Calculated properties

At the MS1 level, cubic BaMgO6SrW (space group F-43m, #216) (at 2.5 gigapascals) shows a calculated direct band gap of 3.210 eV.
According to r²SCAN, triclinic As4Bi6NaO20 (space group P-1, #2) has a saturation magnetisation μ_0M_s of 0.026 T and a spin polarization ratio at the Fermi level of -63 %.
At the r²SCAN+rVV10 level, monolayer phosphorene on Tl(0001) shows a Wad (unrelaxed) of 0.539 J m⁻², an interface distance d of 3.11 Å, a contact work function of 3.63 eV and a vacuum level shift on adding the 2D layer of 0.714 eV.
At the r²SCAN level, monoclinic B5K2O12SrV (space group P2_1, #4) shows a bulk modulus divided by modulus of rigidity of 2.16, a speed of sound (longitudinal) of 5.42 km/s, a vt of 2.90 km/s, a mean acoustic wave velocity of 3.24 km/s, a Debye temperature of 410 K and a minimum phonon thermal conductivity of 1.1 W m⁻¹ K⁻¹.
According to r²SCAN and r²SCAN+rVV10, TlSmS2 (space group R-3m) has a highest polar LO phonon frequency of 284 cm-1.
According to r²SCAN, triclinic Al12Co7 (space group P-1, #2) has a number of electrons in occupied 3d states per Co atom of 8.1, an occupied Co 3d band center relative to the Fermi level of -1.83 eV, a number of electrons in occupied 3p states per Al atom of 2.2 and an occupied Al 3p band center relative to the Fermi level of -4.14 eV.
According to r²SCAN, Al4Si3O12 (space group I-42d) has an E_form of -3.16 eV atom⁻¹.
According to HSE, rhombohedral Ba4Se3 (space group R-3m, #166) has a calculated Eg of 0.00 eV.
According to r²SCAN+rVV10, the (010) facet of orthorhombic CoTb6Te2 (space group Pmc2_1, #26) (top layer Tb, then Te) has a surface formation energy of 0.85 J m⁻².
According to r²SCAN+D3(BJ)-ATM, tetragonal Cl5FFr2GaNa (space group I4mm, #107) (sheared by +5.4% between the [110] and [001] axes) (remark: without LO-TO splitting) has a highest optical phonon frequency at Γ of 454 cm-1.
According to r²SCAN, MgAu3 (space group Cmcm) has an ε″ (interband, 3 eV) of 6.5 and an ε″ (interband, 5 eV) of 4.4.
At the r²SCAN + SOC level, rhombohedral InTe (space group R-3m, #166) (remark: The undoped crystal's own electrons and holes change the coefficient by 10 μV/K or more up to 10¹⁸ per cm³ at 600 K and up to 10¹⁹ at 900 K, and the second set's often at heavier doping and lower temperature too. Those values hang on the gap, and on giving electrons and holes the same relaxation time. r2SCAN usually makes a gap too narrow. HSE06 gives these bands a gap of 0.84 eV) shows an intrinsic a-axis thermopower at 300 K of -527 uV/K, an intrinsic a-axis thermopower at 600 K of -339 uV/K, an intrinsic a-axis thermopower at 900 K of -263 uV/K, an undoped c-axis Seebeck coefficient at 300 K of 424 uV/K, an undoped c-axis Seebeck coefficient at 600 K of 177 uV/K and an undoped c-axis Seebeck coefficient at 900 K of 97 uV/K.
At the r²SCAN level, monoclinic Ni3PS (space group P2_1/m, #11) shows a daylight transmission at 10 nm thickness of 38 %, a spectral extent of optical hyperbolicity of 0.00 eV and a mean interband ε″ (800–2500 nm) of 34.
According to HSE, monoclinic Pd8SiTe2 (space group C2/m, #12) has a calculated Eg of 0.00 eV.
According to r²SCAN+U shifted to the HSE06 gap, CdNiGa4O8 (space group R3m) has a calculated optical absorption onset relative to Eg of 0.67 eV, an absorption threshold for vertical transitions at α = 10 μm⁻¹ of 4.80 eV, an optical absorption coefficient for vertical transitions at a wavelength of 589 nm of 0.00 per μm and an ideal PCE at 0.5 μm absorber thickness (direct transitions only) of 2.9 %.
According to r²SCAN, tetragonal CrNb2Rh (space group P4/mmm, #123) has a plasma energy ħω_p of 4.81 eV, an RMS Fermi velocity of 4.27 ×10⁵ m/s, a ρ0 × λ of 9.58 ×10⁻¹⁶ Ω m², a min. plasma freq. of 4.31 eV, a largest principal plasma frequency of 5.04 eV and a ρλ along the most favorable axis of 8.72 ×10⁻¹⁶ Ω m².
According to r²SCAN, cubic AsRhSr (space group P2_13, #198) has a NN Rh–As separation of 2.36 Å and a NN Sr–Rh separation of 3.24 Å.
At the r²SCAN level, Cu2TlIn5P4S4 (space group I-42m) shows a volume of 23.6 Å^3/atom.
According to r²SCAN+rVV10, TiN(100)/ErAs(100), coincidence cell 2 has an ideal work of separation (W_sep) of 1.19 J m⁻², a shortest film–substrate distance of 2.58 Å and a work function of TiN minus that of ErAs of -1.41 eV.
According to r²SCAN, Ti2Nb2In (space group C2/m) has an ε″ (interband, 3 eV) of 18 and an ε″ (interband, 5 eV) of 11.
According to r²SCAN, orthorhombic IrSiTa (space group Pnma, #62) has a crystallographic density Dx of 15.15 g/cm³, an energy relative to the most stable decomposition products of -172 meV/atom, an energy of cohesion of 7.43 eV atom⁻¹ and a density of states at the Fermi energy of 0.17 per eV per atom.
According to r²SCAN+U, B-phase O2V has a stiffness matrix element C11 of 281 GPa, a stiffness matrix element C12 of 126 GPa, a stiffness matrix element C13 of 138 GPa, a stiffness matrix element C22 of 361 GPa, a stiffness matrix element C23 of 121 GPa and a stiffness matrix element C33 of 224 GPa.
At the r²SCAN shifted to the HSE06 gap level, orthorhombic AlCu2O7Sr2Y (space group Ima2, #46) shows an absorption threshold for vertical transitions at α = 1 μm⁻¹ of 3.47 eV, a calculated optical absorption onset relative to Eg of 0.70 eV, an absorption threshold for vertical transitions at α = 10 μm⁻¹ of 3.54 eV, an optical absorption coefficient for vertical transitions at a wavelength of 589 nm of 0.00 per μm and an ideal PCE at 0.5 μm absorber thickness (direct transitions only) of 1.1 %.
According to r²SCAN+rVV10 shifted to the HSE06 gap, triclinic O13Sc2Se5 (space group P-1, #2) has a n at 589 nm along the indicatrix axis 38° from the crystallographic c axis of 2.00, a refractive index at 589 nm for light polarized at 28° to b of 2.08 and a RI at 589 nm (vibration direction 41° from a) of 2.11.
At the GGA-PBEsol level, GaScAl2N4 (space group I-4m2) shows a volume of 9.4 Å^3/atom.
According to r²SCAN, a neutral nitrogen vacancy defect in orthorhombic GeN2Zn (Wyckoff 4a, (x, y, z) = (0.07, 0.61, 0.36), N-rich chemical potentials) has an energy of formation of 3.18 eV.
According to r²SCAN+rVV10, La3NSe3 (space group P21/c) has a calculated Eg of 1.60 eV.
According to r²SCAN, orthorhombic B2Cr3Ni (space group Fmm2, #42) has a stiffness matrix element C44 of 144 GPa, a stiffness matrix element C55 of 204 GPa and a stiffness matrix element C66 of 179 GPa.
At the r²SCAN with hybrid band edges level, amorphous P0.6Al0.4O2.1/GaN (remark: a learned potential made the glass; this method failed a lab check: barrier for electrons) shows an electron injection barrier of 3.72 eV.
At the r²SCAN level, LaAu3In (space group Cmcm) shows an ε″ (interband, 3 eV) of 6.8 and an ε″ (interband, 5 eV) of 6.1.
According to HSE06+D3, O (space group Cmme) has a volume of 12.7 Å^3/atom.
At the r²SCAN+rVV10 level, amorphous Zn-Si-W-In-O (cation ratio Zn:Si:W:In = 39:30:20:11) (remark: a learned potential made the glass) shows a dens. of 4.933 g/cm³, a Young's modulus E of 63.5 GPa, an average cation CN of 4.50, a bond length (mean) of 1.880 Å and a formation energy per atom of -2.24 eV atom⁻¹.